DFT results

Compound; Space group; Method; Result
RhRuTe4; P21/c; r2SCAN; "dNN(Ru–Te) 2.65 Å; dNN(Rh–Te) 2.68 Å"
Cu-Au compound CuAu₈; I4/mmm, #139; r2SCAN; "nearest-neighbour Au–Au distance 2.81 Å; dNN(Cu–Au) 2.84 Å"